Computed values

When In2ScAl2N5 [R3m, no. 160] is calculated with MACE-MPA-0 (machine-learned potential), the bulk modulus K is 138 GPa.
When Mn6CoPt [P4/mmm, no. 123] is calculated with r2SCAN, the enthalpy of formation is -0.25 eV atom⁻¹.
We ran r2SCAN on Ni3Pt4Cu [Pmma, no. 51] and found that its Cu atomic magnetic moment μ(Cu) is 0.04 μB.
When stannite Ag2CdGeSe4 is calculated with PET-MAD-S 1.6 (machine-learned potential), the lowest zone-centre optic mode frequency (negative when imaginary) is 28.04 cm⁻¹.
When Y3Mg3Pd2Ga [P-62m, no. 189] is calculated with r2SCAN, the volume per atom is 22.0 Å3/atom.
When MnCo5Zn4 [P4/mmm, no. 123] (double counting: fixed, bands: r2scan, kelvin: 600) is calculated with r²SCAN+DMFT at 600 K with a fixed double counting, the magnetic-ion character at the poorer band edge in DMFT, set to 0 if gapless or if a wide band determines the gap is 0.00 % and the average long-lived magnetic moment of the Mn atoms from DMFT is 2.77 μB.
When VBSe3 [R-3, no. 148] is calculated with r²SCAN+rVV10, the closest B–B contact distance is 1.71 Å, the shortest B–Se bond length is 2.04 Å and the shortest V–Se bond length is 2.53 Å.
When Sc4Pt7Ga6 [Im-3m, no. 229] is calculated with r2SCAN, the C_abs/V of a small sphere in water (400–700 nm) is 13 μm²/μm³ and the C_abs/V of a small sphere in water (700–1350 nm) is 3.5 μm²/μm³.
We ran HSE06 on L12 Pd3Sn [Pm-3m, no. 221] (under biaxial strain of +3.6% in the (001) plane, other dimensions fixed) and found that its calculated energy band gap is 0.00 eV.
We ran PET-OMat-S (machine-learned potential) on zinc blende cadmium sulfide [F-43m, no. 216] ((110) in-plane biaxial strain of -1%) and found that its strain energy is 1.382 meV/atom and its average of the two in-plane principal stresses (tension taken as positive) is -0.844 GPa.
We ran r²SCAN+rVV10 on TbDyNBrCl2 [C2/m, no. 12] (remark: 4f levels left out) and found that its hull distance is 5 meV/atom and its crystallographic density Dx is 5.91 g/cm^3.
When RbLi2Sb [R-3m] is calculated with PBEsol+D3(BJ), the harmonic average of the effective mass of holes over crystal directions is 0.292 m₀.
When indium beta-alumina (InAl11O17) is calculated with r2SCAN, the indium electric field gradient (Vzz) is -4.66 ×10²¹ V/m², the EFG asymmetry (In) is 0.00, the In quadrupolar coupling magnitude is 86.9 MHz and the highest pure quadrupole resonance frequency of indium is 14.5 MHz.
We ran GW (G0W0@r²SCAN) on edgarbaileyite (Hg6Si2O7) and found that its calculated minimum direct band gap is 3.19 eV, its Z(VBM) is 0.78, its quasi-particle pole strength at the conduction band bottom is 0.80 and its calculated min. direct gap (incl. SOC) is 3.21 eV.
When KPtTeO6 [P312] is calculated with r2SCAN, the ⟨μ_spin(Pt)⟩ including induced moments is 1 μB.
Measurements on Zn(N3)2 (phase not stated) find a formation enthalpy of 0.322 eV/atom (298.15 K). When Zn(N3)2 [P21/c] is calculated with r²SCAN+rVV10, the enthalpy of formation is 0.35 eV atom⁻¹.